r2SCAN run on HfTa2N2Se2 in P-3m1 finished: total magnetic moment = 0.00 μB per formula unit
r²SCAN+rVV10 run on Ba2CeS4 in Pbam finished: total magnetic moment = 0.00 μB per formula unit
r2SCAN run on D03 Fe3Ga finished: total magnetic moment = 7.67 μB per formula unit
LDA run on MnCoPd in I4mm finished: total magnetic moment = 0.00 μB per formula unit